Compound	Space group	Method	Remark	Result
C10H10N2NaO4ReS2	P-1	r2SCAN+rVV10	-	stiffness coefficient c44 13.1 GPa; stiffness coefficient c55 6.0 GPa; stiffness coefficient c66 8.4 GPa; stiffness coefficient c14 0.8 GPa; stiffness coefficient c15 -1.5 GPa; stiffness coefficient c16 0.8 GPa
Zr6C5O	C2/m, No. 12	r²SCAN	-	stiffness coefficient c46 10.6 GPa
Zr3CoCu2	Cmmm, No. 65	r²SCAN	-	stiffness coefficient c44 55.0 GPa; stiffness coefficient c55 52.9 GPa; stiffness coefficient c66 32.0 GPa
MgMnAu6	C2/m, No. 12	r²SCAN	-	stiffness coefficient c46 3.2 GPa
Ca2BiZrO6	R3, No. 146	r²SCAN	-	stiffness coefficient c15 3.8 GPa
Ti2VAl3	Cmmm, No. 65	r²SCAN	-	stiffness coefficient c44 129 GPa; stiffness coefficient c55 124 GPa; stiffness coefficient c66 94.3 GPa
YAs3O9	Cc, No. 9	r²SCAN	-	stiffness coefficient c44 24.3 GPa; stiffness coefficient c55 18.1 GPa; stiffness coefficient c66 28.4 GPa; stiffness coefficient c15 -10.9 GPa; stiffness coefficient c25 -1.2 GPa; stiffness coefficient c35 -3.0 GPa
Ni5In	Cmmm, No. 65	r²SCAN	-	stiffness coefficient c44 111 GPa; stiffness coefficient c55 114 GPa; stiffness coefficient c66 102 GPa
Ca2ScPt2	C2/c, No. 15	r²SCAN	-	stiffness coefficient c11 94.2 GPa; stiffness coefficient c12 48.1 GPa; stiffness coefficient c13 70.9 GPa; stiffness coefficient c22 73.2 GPa; stiffness coefficient c23 52.9 GPa; stiffness coefficient c33 106 GPa
ScVP	P4/nmm, No. 129	r²SCAN	-	stiffness coefficient c11 212 GPa; stiffness coefficient c12 160 GPa; stiffness coefficient c13 74.3 GPa; stiffness coefficient c33 291 GPa; stiffness coefficient c44 104 GPa; stiffness coefficient c66 152 GPa
C20H31N8O11V3Zn2	P1, No. 1	r2SCAN+rVV10	-	stiffness coefficient c11 51.1 GPa; stiffness coefficient c12 13.6 GPa; stiffness coefficient c13 15.2 GPa; stiffness coefficient c22 36.1 GPa; stiffness coefficient c23 13.0 GPa; stiffness coefficient c33 22.9 GPa
TiMoB2	Amm2	r²SCAN	-	stiffness coefficient c11 595 GPa; stiffness coefficient c12 158 GPa; stiffness coefficient c13 98.5 GPa; stiffness coefficient c22 527 GPa; stiffness coefficient c23 133 GPa; stiffness coefficient c33 582 GPa
La3Ag2In4	C2/m, No. 12	r²SCAN	-	stiffness coefficient c44 40.3 GPa; stiffness coefficient c55 28.7 GPa; stiffness coefficient c66 37.5 GPa; stiffness coefficient c15 -12.7 GPa; stiffness coefficient c25 -1.1 GPa; stiffness coefficient c35 -11.0 GPa
K2Si4O9	P-1, No. 2	r²SCAN	-	stiffness coefficient c24 -5.7 GPa; stiffness coefficient c25 -2.4 GPa; stiffness coefficient c26 -3.1 GPa; stiffness coefficient c34 -6.9 GPa; stiffness coefficient c35 0.2 GPa; stiffness coefficient c36 -3.1 GPa
C4H13N3NiO6V2	P-1, No. 2	r2SCAN+rVV10	-	stiffness coefficient c44 6.5 GPa; stiffness coefficient c55 12.8 GPa; stiffness coefficient c66 12.0 GPa; stiffness coefficient c14 -0.8 GPa; stiffness coefficient c15 4.1 GPa; stiffness coefficient c16 1.4 GPa
C4H14CuK2N6O8	P21/c, No. 14	r2SCAN+rVV10	-	stiffness coefficient c11 25.5 GPa; stiffness coefficient c12 13.0 GPa; stiffness coefficient c13 17.6 GPa; stiffness coefficient c22 31.0 GPa; stiffness coefficient c23 20.3 GPa; stiffness coefficient c33 37.9 GPa
Sr3BiAs	Pmmn, No. 59	r2SCAN+rVV10	-	stiffness coefficient c44 19.3 GPa; stiffness coefficient c55 29.2 GPa; stiffness coefficient c66 22.1 GPa
Ag2NbF8	C2/m, No. 12	r2SCAN+rVV10	-	stiffness coefficient c44 5.1 GPa; stiffness coefficient c55 15.4 GPa; stiffness coefficient c66 0.7 GPa; stiffness coefficient c15 -10.7 GPa; stiffness coefficient c25 -0.6 GPa; stiffness coefficient c35 -21.8 GPa
rock salt MnN	-	r²SCAN	-	stiffness coefficient c11 360 GPa; stiffness coefficient c12 126 GPa; stiffness coefficient c44 140 GPa
Sr2Cu2Al	R-3m, No. 166	r2SCAN+rVV10	elastically unstable	stiffness coefficient c11 91.3 GPa; stiffness coefficient c12 25.6 GPa; stiffness coefficient c13 0.7 GPa; stiffness coefficient c33 48.1 GPa; stiffness coefficient c44 -18.5 GPa; stiffness coefficient c14 1.7 GPa
Ca3Mg4Ga4	Immm, No. 71	r²SCAN	-	stiffness coefficient c11 64.5 GPa; stiffness coefficient c12 36.6 GPa; stiffness coefficient c13 32.8 GPa; stiffness coefficient c22 67.6 GPa; stiffness coefficient c23 19.3 GPa; stiffness coefficient c33 87.2 GPa
LaMn2GeN	Cmcm, No. 63	r²SCAN	-	stiffness coefficient c11 179 GPa; stiffness coefficient c12 47.5 GPa; stiffness coefficient c13 73.3 GPa; stiffness coefficient c22 182 GPa; stiffness coefficient c23 43.2 GPa; stiffness coefficient c33 177 GPa
BaGa2Al2	I4/mmm	r²SCAN	-	stiffness coefficient c11 108 GPa; stiffness coefficient c12 26.4 GPa; stiffness coefficient c13 35.6 GPa; stiffness coefficient c33 98.9 GPa; stiffness coefficient c44 45.6 GPa; stiffness coefficient c66 45.9 GPa
CoIr5	Cmmm, No. 65	r²SCAN	-	stiffness coefficient c44 246 GPa; stiffness coefficient c55 240 GPa; stiffness coefficient c66 246 GPa
6R-TaSe2	R3m	r2SCAN+rVV10	-	stiffness coefficient c11 161 GPa; stiffness coefficient c12 40.2 GPa; stiffness coefficient c13 10.6 GPa; stiffness coefficient c33 47.4 GPa; stiffness coefficient c44 14.3 GPa; stiffness coefficient c14 4.4 GPa
SrLaSi2	Cmcm, No. 63	r²SCAN	-	stiffness coefficient c11 105 GPa; stiffness coefficient c12 27.2 GPa; stiffness coefficient c13 43.7 GPa; stiffness coefficient c22 67.9 GPa; stiffness coefficient c23 9.5 GPa; stiffness coefficient c33 128 GPa
SmCuW2O8	P-1, No. 2	r²SCAN	-	stiffness coefficient c24 8.7 GPa; stiffness coefficient c25 2.4 GPa; stiffness coefficient c26 3.8 GPa; stiffness coefficient c34 2.6 GPa; stiffness coefficient c35 -0.5 GPa; stiffness coefficient c36 16.7 GPa
Y3Ag2Au	P4/mmm, No. 123	r²SCAN	-	stiffness coefficient c11 118 GPa; stiffness coefficient c12 61.7 GPa; stiffness coefficient c13 60.3 GPa; stiffness coefficient c33 114 GPa; stiffness coefficient c44 34.6 GPa; stiffness coefficient c66 34.3 GPa
BaSn2S4	Pnma	r2SCAN+rVV10	-	stiffness coefficient c44 10.2 GPa; stiffness coefficient c55 12.7 GPa; stiffness coefficient c66 7.3 GPa
CsBrF2	R-3m	r²SCAN	-	stiffness coefficient c11 21.0 GPa; stiffness coefficient c12 12.4 GPa; stiffness coefficient c13 10.7 GPa; stiffness coefficient c33 12.0 GPa; stiffness coefficient c44 -0.1 GPa; stiffness coefficient c14 0.0 GPa
Nb2MnIn	P4/mmm, No. 123	r²SCAN	-	stiffness coefficient c11 262 GPa; stiffness coefficient c12 65.6 GPa; stiffness coefficient c13 90.4 GPa; stiffness coefficient c33 205 GPa; stiffness coefficient c44 100 GPa; stiffness coefficient c66 15.9 GPa
Sc3Zr2Ni2	C2/m, No. 12	r²SCAN	-	stiffness coefficient c46 5.1 GPa